Calculated properties

We ran r2SCAN+rVV10 on Hg7O6Cl2 (P-1) and found that its density ρ is 9.58 g/cm3, its E_hull (compound itself excluded from the hull) is 33 meV atom⁻¹ and its energy of cohesion is 2.17 eV atom⁻¹.
In experiments on Co3O4 (spinel, Fd-3m), the density is 6.07 g/cm³. When orthorhombic Co3O4 (Cmmm, No. 65) is calculated with r2SCAN+U, the density ρ is 5.81 g/cm3, the E_hull (compound itself excluded from the hull) is 163 meV atom⁻¹ and the D(EF) is 0.20 per eV per atom.